Calculations on orthorhombic PdSe2 in Pbca with BLYP (remark: it relaxed far from the starting structure) yield a highest Γ-point phonon frequency including LO-TO splitting of 238 cm-1.